At the DFT-HSE06 level, a random alloy of IrAs₂.₂₅Sb₀.₇₅ in Im3̄, #204 shows a calculated bandgap bowing coefficient b of 1.07 eV.
At the DFT-HSE06 level, a random alloy of IrAs₀.₇₅Sb₂.₂₅ in Im3̄, #204 shows a calculated bandgap bowing coefficient b of 1.06 eV.